First-principles data

Au2InY2 (space group Cmmm, #65) was studied in LDA, where its lowest optical phonon at the zone centre (negative if imaginary) equals 69.17 cm⁻¹.
Within PET-OMAD-S (machine-learned potential), AgGaSe4Si (space group I-4, #82) is found to have a lowest optical phonon at the zone centre (negative if imaginary) of 48.51 cm⁻¹.
silicon(IV) sulfide (SiS2) (space group Ibam, #72) was studied in PBEsol, where its lowest optical phonon at the zone centre (negative if imaginary) equals -54.67 cm⁻¹.
Co4Fe3Ge (space group P4/mmm, #123) (external pressure of 4 GPa) was studied in r²SCAN, where its lowest optical phonon at the zone centre (negative if imaginary) equals 163.0 cm⁻¹.
Within PET-MAD-S 1.6 (machine-learned potential), PbS4Sn2Zn (space group Cm, #8) is found to have a lowest optical phonon at the zone centre (negative if imaginary) of 45.82 cm⁻¹.
Within r²SCAN, AuPd2Pt (space group P4/mmm, #123) (lattice parameters set to Pd2CoAu values) is found to have a lowest optical phonon at the zone centre (negative if imaginary) of 83.59 cm⁻¹.
CdZnSi2SbP3 (space group P1) (at 6 GPa) was studied in r²SCAN, where its lowest optical phonon at the zone centre (negative if imaginary) equals 63.78 cm⁻¹.
Ru2Pt3Ag (space group P4/mmm) (on the lattice of Ru2Ni3Ag) was studied in PBEsol, where its lowest optical phonon at the zone centre (negative if imaginary) equals 100.0 cm⁻¹.
Within HSE03, F2FeO2Sr2 (space group I4/mmm, #139) is found to have a lowest optical phonon at the zone centre (negative if imaginary) of 118.6 cm⁻¹.
NbMo (space group Fd-3m) was studied in HSE03, where its lowest optical phonon at the zone centre (negative if imaginary) equals 213.3 cm⁻¹.
Hg4Se2Te5Zn3 (space group R3m, #160) (under biaxial strain of +2.4% in the (11-20) plane) was studied in PBEsol, where its lowest optical phonon at the zone centre (negative if imaginary) equals 15.71 cm⁻¹.
CuMg2Ni (space group P4/mmm, #123) was studied in PBEsol, where its lowest optical phonon at the zone centre (negative if imaginary) equals 122.7 cm⁻¹, its resistivity from phonons at 300 K (in the basal plane) equals 5.655 μΩ cm, its resistivity from phonons at 300 K (along c) equals 6.246 μΩ cm, its electron-phonon coupling constant λ equals 0.225 and its electrons' mean free path at 300 K equals 15.72 nm.
BaSc2Se6Sr (space group Cm, #8) was studied in PBEsol, where its lowest optical phonon at the zone centre (negative if imaginary) equals 52.84 cm⁻¹, its mean electronic relative permittivity equals 8.101 and its long-wavelength refractive index (mean over directions) equals 2.846.
Within LDA, beta-brass (CuZn) (space group Pm-3m, #221) (under biaxial strain of +1.5% in the (111) plane) is found to have a lowest optical phonon at the zone centre (negative if imaginary) of 215.8 cm⁻¹.
AuPd7 (space group Fm-3m, #225) was studied in PBEsol, where its lowest optical phonon at the zone centre (negative if imaginary) equals 91.68 cm⁻¹.
molybdenum(VI) sulfide (MoS3) (space group Imma, #74) (under biaxial strain of +1% in the (001) plane) was studied in CHGNet 0.3.0 (machine-learned potential), where its lowest optical phonon at the zone centre (negative if imaginary) equals -171.6 cm⁻¹.